Calculated properties

With DFT-r2SCAN, we obtain for monoclinic Ba2LuAlO5 in P21/m a cell volume V (18 atoms) of 282.6 Å³. With WC, we obtain for Sr3BiBr3 in Pm-3m a unit cell volume of 262.3 Å³ and a number of atoms in the cell of 7.